alpha-La2W2O9 by first-order quasi-harmonic phonons in HSE06 (with r²SCAN's k-mesh correction) -> KR (300 K, HSE06) 89.4 GPa, mean αL (HSE06, 300–1000 K) 7.5 10⁻⁶/K, αL (directional avg., 300 K, HSE06) 6.6 10⁻⁶/K, thermodynamic Grüneisen parameter at 300 K calculated with the HSE06 hybrid functional 0.77, constant-pressure heat capacity Cp at 300 K (HSE06) 247 J/(mol K), rate of pressure rise with temperature at constant volume (HSE06, 300 K) 1.78 MPa/K
MgAl2GeN4 [I-42m, no. 121] by first-order quasi-harmonic phonons in HSE06 (with r²SCAN's k-mesh correction) -> KR (300 K, HSE06) 185.8 GPa, mean αL (HSE06, 300–1000 K) 5.2 10⁻⁶/K, αL (directional avg., 300 K, HSE06) 3.4 10⁻⁶/K, thermodynamic Grüneisen parameter at 300 K calculated with the HSE06 hybrid functional 0.79, constant-pressure heat capacity Cp at 300 K (HSE06) 128.0 J/(mol K), rate of pressure rise with temperature at constant volume (HSE06, 300 K) 1.89 MPa/K